First-principles data

MnFeCl4 [C2/m] was studied in r2SCAN+U+rVV10, where its unit cell volume equals 266.3 Å³ and its number of atoms in the cell equals 12.
Cd2 Se1 Te3 Zn2 [P-4m2] was studied in DFT (r2SCAN), where its cell volume V (8 atoms) equals 241.2 Å³.
Ba1 La3 [Pm-3m] was studied in DFT (PBE), where its conventional cell volume equals 162.4 Å³, its number of formula units Z equals 1 and its volume per atom equals 40.60 Å³.
Within rSCAN, dhcp Al is found to have a unit cell volume (4 atoms) of 64.25 Å³.
Within GFN1-xTB (tight binding), Si3 Sn1 [Imm2] is found to have a conventional cell volume of 385.7 Å³ and a number of formula units Z of 4.
Within r2SCAN+U, O7 P1 Si1 V1 [P1] is found to have a volume of the unit cell of 111.1 Å³, a number of formula units Z of 1 and a volume per atom of 11.11 Å³.
Cu4 La1 Zn1 [P-6m2] was studied in DFT (r2SCAN), where its unit cell volume (Z = 1) equals 96.18 Å³.
CaIr2P2 [P3121] was studied in DFT (PBE), where its volume of the unit cell (Z = 3) equals 272.4 Å³.
Within MS0, F6 Lu1 Zr1 [Fm-3m] is found to have a cell volume of 609.5 Å³ and a number of formula units Z of 4.
Hg1 Pb2 Sn1 Te4 [P2/m] was studied in DFT (r2SCAN), where its unit cell volume (Z = 1) equals 259.9 Å³ and its volume per atom equals 32.49 Å³.
C6H8O4 [P-1] was studied in r2SCAN+rVV10, where its unit cell volume (Z = 1) equals 154.8 Å³ and its volume per atom equals 8.599 Å³.
Cd2 Se3 Sn1 [R3m] was studied in DFT (LDA), where its cell volume (hexagonal axes) equals 487.3 Å³ and its number of formula units Z equals 3.
Li1 Lu1 O2 [I41/amd] was studied in PET-OMat-S (machine-learned potential), where its unit cell volume (Z = 4) equals 190.8 Å³ and its volume per atom equals 11.93 Å³.
Ba2CuWO6 [I4/mmm] was studied in r2SCAN+U, where its volume of the conventional unit cell (Z = 2) equals 269.8 Å³.
Si1 Ti1 [Fm-3m] was studied in DFT (r2SCAN), where its volume of the unit cell equals 131.8 Å³, its number of formula units Z equals 4 and its volume per atom equals 16.47 Å³.
La2Y4LiAg5 [I4/mmm] was studied in DFT (r2SCAN), where its unit-cell volume equals 605.4 Å³, its number of atoms in the cell equals 24 and its volume per atom equals 25.23 Å³.
Within DFT (PBEsol), As1 Ga1 In1 P1 [R3m] is found to have a cell volume V (hexagonal axes) of 288.6 Å³ and a number of atoms in the cell of 12.
C1 Ge3 [P-4m2] was studied in PET-OMAD-S (machine-learned potential), where its conventional cell volume equals 67.18 Å³ and its number of atoms in the cell equals 4.
Y2TaNbO8 [C2] was studied in DFT (r2SCAN), where its unit-cell volume equals 295.1 Å³, its number of formula units Z equals 2 and its volume per atom equals 12.30 Å³.
Within DFT (PBEsol), Fe4 Ni3 Pt1 [P4/mmm] is found to have a cell volume of 91.70 Å³, a number of formula units Z of 1 and a volume per atom of 11.46 Å³.
Be5 Mn1 Te6 [Cm] was studied in DFT (r2SCAN), where its volume of the conventional unit cell (Z = 2) equals 577.4 Å³.
Al2 La4 Pd1 Pt1 [Pmm2] was studied in DFT (r2SCAN), where its unit cell volume (Z = 1) equals 218.2 Å³.
Within DFT (r2SCAN), B2 Pt3 [Imma] is found to have a unit-cell volume (Z = 4) of 253.9 Å³ and a volume per atom of 12.70 Å³.
Within MACE-MPA-0 (machine-learned potential), Hf2 N1 Zn1 [R-3m] is found to have a volume of the conventional unit cell (hexagonal axes, 12 atoms) of 186.1 Å³.
Ag2 Ge1 In1 [Pmma] was studied in DFT (r2SCAN), where its conventional cell volume equals 326.4 Å³ and its number of formula units Z equals 4.
Within rVV10, Br1 Cl1 Th1 [P21/m] is found to have a volume of the conventional unit cell (Z = 2) of 171.3 Å³.
Within DFT (r2SCAN), Hf1 N1 Zr2 [Cmc21] is found to have a volume of the unit cell (16 atoms) of 285.9 Å³.
Within DFT (r2SCAN), Ir9 Mg1 Zr2 [P4/mmm] is found to have a unit cell volume (Z = 1) of 181.9 Å³ and a volume per atom of 15.16 Å³.
Within WC, tetragonal WO3 [P4/ncc] is found to have a unit-cell volume (16 atoms) of 215.2 Å³.
B4 Hf1 Ta1 [P6/mmm] was studied in DFT (PBEsol), where its cell volume (6 atoms) equals 56.09 Å³ and its volume per atom equals 9.349 Å³.
Cs3LaNb2O8 [P-3m1] was studied in DFT (r2SCAN), where its cell volume equals 303.1 Å³ and its number of atoms in the cell equals 14.
Ce1 Li2 Si2 [I4/mmm] was studied in DFT (PBE), where its unit cell volume (Z = 2) equals 187.4 Å³.